According to r²SCAN, BeAl2S4 in Fd-3m has a cell volume (56 atoms) of 921.2 Å³ and a volume per atom of 16.45 Å³.
At the DFT-LDA level, Ag2CuSn in Pmn21 shows a unit cell volume of 131.4 Å³ and a number of atoms in the cell of 8.
According to r²SCAN+rVV10, Sc2HfGe4Se9 in P-1, No. 2 has a unit cell volume (16 atoms) of 384.3 Å³.
At the r²SCAN level, Hg2Mo2O7 in P-1, No. 2 shows a unit-cell volume (Z = 1) of 173.8 Å³.
At the PET-OMat-S+D3(BJ) (machine-learned potential) level, GaAlPSb in R3m, No. 160 shows a unit cell volume (hexagonal axes, 12 atoms) of 290.3 Å³.
At the r²SCAN level, Y5In2Ga2 in Cmce shows a unit-cell volume of 963.7 Å³, a number of formula units Z of 4 and a volume per atom of 26.77 Å³.
At the r²SCAN level, InGaAl2Sb4 in Cm, No. 8 shows a unit cell volume (16 atoms) of 491.5 Å³.
According to r²SCAN, BaSr2F8 in Immm, No. 71 has a volume of the unit cell (Z = 2) of 324.7 Å³.
At the r²SCAN+rVV10 level, Cs2ZrO2F2 in I4/mmm shows a volume of the conventional unit cell (Z = 2) of 265.6 Å³.
According to revTPSS, rock-salt scandium(III) nitride has a unit-cell volume (8 atoms) of 91.84 Å³.
According to GGA-PBEsol, Cs4HfTiCl12 in R-3m, No. 166 has a unit-cell volume (hexagonal axes) of 1623 Å³ and a number of atoms in the cell of 54.
According to GGA-PBEsol, Ag2RaGeS4 in I222, No. 23 has a unit cell volume (16 atoms) of 380.5 Å³.